Calculated properties

According to DFT (r2SCAN), intermetallic FeCu [P4/mmm, no. 123] has a volume of the unit cell of 23.60 Å³ and a number of atoms in the cell of 2.
According to PBE+D3(BJ), Li₂SO [P6₃mc, no. 186] has a volume of the conventional unit cell of 95.17 Å³, a number of formula units Z of 2 and a volume per atom of 11.90 Å³.
According to DFT (r2SCAN), intermetallic Sc₃Co₂ZnIn₃ [P6̄2m, no. 189] has a unit cell volume (9 atoms) of 167.0 Å³ and a volume per atom of 18.56 Å³.
At the hybrid DFT (HSE06) level, intermetallic LaGa₂ [P6/mmm, no. 191] shows a cell volume V (3 atoms) of 71.95 Å³.
According to DFT (r2SCAN), intermetallic CeTi₇Fe₈ [Pm3̄m, no. 221] has a unit cell volume of 225.6 Å³ and a number of atoms in the cell of 16.
At the DFT (r2SCAN) level, LiCu₂VO₄ (lithium copper vanadium oxide) [I4̄, no. 82] shows a unit cell volume (16 atoms) of 176.3 Å³.
At the GFN1-xTB (tight binding) level, Ge₂Si [I4/mmm, no. 139] (remark: doubtful: it relaxed to a cell whose proportions differ from the given one's by over 8%) shows a unit cell volume of 126.8 Å³, a number of formula units Z of 2 and a volume per atom of 21.14 Å³.
At the optPBE-vdW level, MgAgGaTe₃ (magnesium silver gallium telluride) [Cm, no. 8] shows a cell volume V (12 atoms) of 396.1 Å³.
According to BEEF-vdW, intermetallic AlCu [P2₁/m, no. 11] has a conventional cell volume (Z = 2) of 55.65 Å³.
At the DFT (PBEsol) level, CdMgSi₂As₄ [I4̄, no. 82] shows a unit cell volume of 375.4 Å³ and a number of formula units Z of 2.
At the DFT (r2SCAN) level, MoN₂ (molybdenum nitride) [Fd3̄m, no. 227] shows a cell volume (Z = 8) of 608.5 Å³.
According to DFT (r2SCAN), intermetallic ScZrTiIn [P4/nmm, no. 129] has a cell volume (8 atoms) of 170.0 Å³ and a volume per atom of 21.25 Å³.
At the DFT (PBEsol) level, intermetallic Cu₂NiAg₃Al₂ [Pm, no. 6] shows a volume of the unit cell (8 atoms) of 111.8 Å³.
At the hybrid DFT (HSE06) level, AgCuZrS₃ (silver copper zirconium sulfide) [Pmma, no. 51] shows a unit cell volume of 240.8 Å³ and a number of formula units Z of 2.
According to PET-OMat-S (machine-learned potential), intermetallic NiCuAl [Imm2, no. 44] has a cell volume V (Z = 2) of 72.41 Å³ and a volume per atom of 12.07 Å³.
According to DFT (LDA), RuRh2Al3 [P4/mmm] has a volume of the unit cell (6 atoms) of 77.38 Å³ and a volume per atom of 12.90 Å³.
According to r2SCAN+SOC, Zn₂Y₆Ga₃Si (zinc yttrium gallium silicide) [I4mm, no. 107] has a unit cell volume (Z = 2) of 538.3 Å³ and a volume per atom of 22.43 Å³.
According to PET-OMAD-S (machine-learned potential), Mg₄S₂SeTe [P4̄m2, no. 115] has a volume of the unit cell of 206.7 Å³, a number of formula units Z of 1 and a volume per atom of 25.83 Å³.
At the r2SCAN+U level, β-V₂Mn₂O₇ [C2/m, no. 12] shows a volume of the conventional unit cell (22 atoms) of 279.6 Å³ and a volume per atom of 12.71 Å³.
At the PBE+U level, Gd₄Ni₂PtC₅ (gadolinium nickel platinum carbide) [C2/m, no. 12] shows a cell volume V of 381.1 Å³ and a number of formula units Z of 2.
At the r2SCAN+rVV10 level, PtSc2S4 [P-1] shows a volume of the unit cell (Z = 4) of 568.7 Å³.
At the SCAN level, KBiF₄ (potassium bismuth fluoride) [P4/mmm, no. 123] shows a unit cell volume of 97.33 Å³ and a number of atoms in the cell of 6.
At the DFT (r2SCAN) level, intermetallic MnCu₄Au₃ [Pmma, no. 51] shows a unit cell volume of 228.2 Å³, a number of atoms in the cell of 16 and a volume per atom of 14.26 Å³.
According to DFT (r2SCAN), intermetallic W₃Ir [P6₃/mmc, no. 194] has a unit cell volume of 124.0 Å³ and a number of atoms in the cell of 8.
According to r2SCAN+rVV10, Y₃SeI₂ [R3̄m, no. 166] has a unit-cell volume (hexagonal axes, 18 atoms) of 494.1 Å³.
At the DFT (r2SCAN) level, Na2LiBN2 [P42/mnm] shows a cell volume V (Z = 2) of 152.9 Å³ and a volume per atom of 12.74 Å³.
According to hybrid DFT (HSE06), intermetallic SrCaPt₂Al₆ [Amm2, no. 38] has a volume of the unit cell of 405.2 Å³, a number of formula units Z of 2 and a volume per atom of 20.26 Å³.
At the DFT (r2SCAN) level, Zr₄CdSi₂ (zirconium cadmium silicide) [Cmmm, no. 65] shows a unit cell volume (14 atoms) of 268.8 Å³.
At the DFT (r2SCAN) level, RbAuC₂ (rubidium gold carbide) [P4/mmm, no. 123] shows a volume of the conventional unit cell of 104.8 Å³ and a number of atoms in the cell of 4.
At the hybrid DFT (HSE06) level, Hf₆ZrTiN₂ (hafnium zirconium titanium nitride) [P4/mmm, no. 123] shows a unit cell volume of 179.9 Å³ and a number of atoms in the cell of 10.
At the PET-OMat-S+D3(BJ) (machine-learned potential) level, Al₅Ga₃Sb₂As₆ [Cm, no. 8] shows a volume of the conventional unit cell of 776.4 Å³ and a number of formula units Z of 2.
According to r2SCAN+U+rVV10, Li₂MoBr₆ (lithium molybdenum bromide) [R3̄, no. 148] has a volume of the unit cell (hexagonal axes) of 687.7 Å³ and a number of formula units Z of 3.